According to HSE06, the O self-interstitial in B-type Dy2O3 (remark: 4f levels left out) has a transition level above valence band (+1/0) of 0.24 eV, a transition level below conduction band (+1/0) of 5.32 eV, a transition level above valence band (0/-2) of 2.44 eV and a transition level below conduction band (0/-2) of 3.12 eV. According to HSE06, Se on Cd's site in MgCdSe2 (space group P-4m2) (remark: further charges may be stable) has a transition level above valence band (+2/+1) of 0.32 eV, a transition level below conduction band (+2/+1) of 2.17 eV, a transition level above valence band (+1/0) of 0.70 eV, a transition level below conduction band (+1/0) of 1.80 eV, a transition level above valence band (0/-2) of 2.05 eV and a transition level below conduction band (0/-2) of 0.45 eV. According to r2SCAN with HSE06 band edges, a Si antisite on the N site in alpha-Si3N4 (position 2a, x/a = 0, y/b = 0, z/c = 0.29) (remark: further charges may be stable) has a transition level above valence band (+1/0) of 3.93 eV, a transition level below conduction band (+1/0) of 2.21 eV, a transition level above valence band (0/-1) of 4.44 eV and a transition level below conduction band (0/-1) of 1.70 eV. According to r2SCAN with HSE06 band edges, an Al-on-Zr substitution in triclinic ordered Hf0.875Zr0.125O2 (space group No. 2) has a transition level above valence band (0/-1) of 1.13 eV and a transition level below conduction band (0/-1) of 4.45 eV. At the DD-RSH-CAM level, O vacancy in Y3O4Br (space group Cmcm) (site 4c at 0 0.57 0.25) shows a transition level above valence band (+2/+1) of 4.02 eV, a transition level below conduction band (+2/+1) of 3.17 eV, a transition level above valence band (+1/0) of 5.14 eV, a transition level below conduction band (+1/0) of 2.05 eV, a transition level above valence band (0/-1) of 6.84 eV and a transition level below conduction band (0/-1) of 0.34 eV. At the HSE06 level, N on O's site in NdOCl (space group P4/nmm) (remark: 4f levels left out) shows a transition level above valence band (+3/+2) of 0.87 eV, a transition level below conduction band (+3/+2) of 5.20 eV, a transition level above valence band (+2/0) of 2.06 eV, a transition level below conduction band (+2/0) of 4.01 eV, a transition level above valence band (0/-1) of 2.11 eV and a transition level below conduction band (0/-1) of 3.95 eV. At the HSE06 level, interstitial H in trigonal FrSc(SeO4)2 (space group No. 147) shows a transition level above valence band (+1/-1) of 3.38 eV and a transition level below conduction band (+1/-1) of 2.83 eV. According to HSE06, a Gd-on-Ca substitution in tetragonal ordered Sr0.5Ca0.5O (space group No. 141) (remark: further charges may be stable; 4f levels left out) has a transition level above valence band (+1/0) of 5.00 eV and a transition level below conduction band (+1/0) of 0.02 eV. At the r2SCAN with HSE06 band edges level, a Eu-on-Sc substitution in monoclinic ordered Sc0.125Ga0.875N (space group No. 8) shows a transition level above valence band (+1/0) of 0.56 eV, a transition level below conduction band (+1/0) of 2.82 eV, a transition level above valence band (0/-1) of 2.87 eV and a transition level below conduction band (0/-1) of 0.52 eV. According to HSE06, a Ga antisite on the As site next to a B-on-Ga substitution in GaAs (remark: B_Ga–Ga_As can rearrange into a lower defect) has a transition level above valence band (+1/0) of 0.18 eV, a transition level below conduction band (+1/0) of 1.17 eV, a transition level above valence band (0/-1) of 0.53 eV and a transition level below conduction band (0/-1) of 0.82 eV. According to DD-RSH-CAM, interstitial Si in SrSi7N10 (space group Pc) has a transition level above valence band (+1/0) of 4.33 eV, a transition level below conduction band (+1/0) of 2.00 eV, a transition level above valence band (0/-2) of 5.10 eV, a transition level below conduction band (0/-2) of 1.23 eV, a transition level above valence band (-2/-4) of 5.62 eV and a transition level below conduction band (-2/-4) of 0.71 eV. At the r2SCAN+rVV10 with HSE06 band edges level, a Mg-on-In substitution in tetragonal ordered InAs0.5P0.5 (space group No. 115) shows a transition level above valence band (0/-1) of 0.02 eV and a transition level below conduction band (0/-1) of 0.86 eV.